DFT results

We ran DFT-r2SCAN on tetragonal Fe3Sn in I4/mmm, No. 139 and found that its wavelength (dip in reflectance) is 510 nm and its reflectance (dip in reflectance) is 45 %.
When orthorhombic Ca3RhAu2 in Pnma, No. 62 is calculated with DFT-r2SCAN, the states at the Fermi level is 0.50 per eV per atom.